Computed values

NbWTe4 in Cm
functional: PBE+D3(BJ)
conventional cell volume: 293.9 Å³
number of formula units Z: 2
volume per atom: 24.49 Å³